Q: What does r2SCAN meta-GGA give for CaAuAs (P6₃/mmc, no. 194)?
A: The total spin moment is 0.00 μB/formula unit.

Q: What does BEEF-vdW give for LiAg₃Ru₂O₆ (C2/m, no. 12) (remark: other calculations of this phase find no net moment)?
A: The total spin moment is 4.00 μB/formula unit.